Simulation summary

Formula & Space group & Theory & Remark & Result \\
\hline
Ag-Au-Pd-In compound AgAu₂PdIn₂ & P3m1, no. 156 & DFT-PBEsol & - & unit cell volume 106.2 Å³; number of formula units Z 1 \\
V3CrO8 & Immm & SevenNet-l3i5 (machine-learned potential) & - & unit cell volume (24 atoms) 248.5 Å³ \\
Sc2Rh4ZnSn & R-3m & r2SCAN+rVV10 & - & cell volume V (hexagonal axes) 369.0 Å³; number of formula units Z 3 \\
Pu-Ga compound PuGa₅ & I4/mmm, no. 139 & DFT (r2SCAN) & - & unit-cell volume 466.8 Å³; number of atoms in the cell 24 \\
ordered InP₀.₅As₀.₅ & P6̄m2, no. 187 & DFT (r2SCAN) & - & volume of the conventional unit cell (4 atoms) 88.72 Å³ \\
Pb2Si6C7Ge & P3m1 & rev-vdW-DF2 & - & unit cell volume (16 atoms) 221.8 Å³; volume per atom 13.86 Å³ \\
In₂Ga₂P₃As & Pmm2, no. 25 & PET-MAD-S 1.6 (machine-learned potential) & - & volume of the unit cell 188.1 Å³; number of formula units Z 1 \\
Na₂IBr & P4/mmm, no. 123 & DFT-PBEsol & - & conventional cell volume 119.1 Å³; number of formula units Z 1 \\
zinc-blende InP & F-43m & RPBE & - & cell volume (Z = 4) 216.4 Å³ \\
InGa₂PAs₂ & Imm2, no. 44 & PET-OMat-S (machine-learned potential) & - & unit-cell volume (12 atoms) 295.3 Å³ \\
magnesium zinc telluride (MgZn₃Te₄) & P3m1, no. 156 & BLYP & - & unit cell volume 261.5 Å³; number of formula units Z 1 \\
yttrium antimonide (Y₅Sb₃) & P6₃/mcm, no. 193 & DFT (r2SCAN) & - & unit cell volume (16 atoms) 442.6 Å³ \\
Co-Ni-Cu compound CoNi₃Cu₃ & I4mm, no. 107 & DFT-PBEsol & - & cell volume V 151.0 Å³; number of formula units Z 2 \\
calcium ferrite-type MgAl2O4 & Pnma & DFT (r2SCAN) & - & unit cell volume 238.6 Å³; number of atoms in the cell 28 \\
SnSi₂O₆ & C222, no. 21 & DFT (LDA) & - & cell volume V 279.7 Å³; number of atoms in the cell 18; volume per atom 15.54 Å³ \\
HfZrVRe3 & P63mc & DFT-PBEsol & - & unit cell volume 200.5 Å³; number of formula units Z 2; volume per atom 16.71 Å³ \\
Cu-Ag-Zn compound CuAgZn₄ & F4̄3m, no. 216 & DFT (r2SCAN) & - & volume of the unit cell 341.5 Å³; number of atoms in the cell 24 \\
Fe-Al-Zn compound Fe₉AlZn₂ & P3̄m1, no. 164 & hybrid DFT (HSE06) & - & cell volume V 156.3 Å³; number of atoms in the cell 12 \\
tantalum niobium nitride (TaNbN) & P4/nmm, no. 129 & DFT-PBEsol & - & unit cell volume (Z = 2) 76.98 Å³ \\
Mg₂Cd₄S₅Te & Cm, no. 8 & hybrid DFT (HSE06) & - & volume of the conventional unit cell 627.4 Å³; number of atoms in the cell 24 \\
ordered In₀.₂₅Ga₀.₇₅P₀.₅As₀.₅ & Cm, no. 8 & DFT (r2SCAN) & - & volume of the unit cell (16 atoms) 364.6 Å³ \\
titanium tungsten silicide (Ti₂W₃Si₃) & P6₃/mcm, no. 193 & DFT (r2SCAN) & - & cell volume (16 atoms) 228.3 Å³ \\
Hf4ZrMn5 & P4/mmm & DFT-PBEsol & doubtful: the cell isn't fully relaxed & cell volume V 151.8 Å³; number of formula units Z 1; volume per atom 15.18 Å³ \\
TiSi₃O₈ & Fmm2, no. 42 & DFT-PBEsol & - & conventional cell volume 930.0 Å³; number of formula units Z 4 \\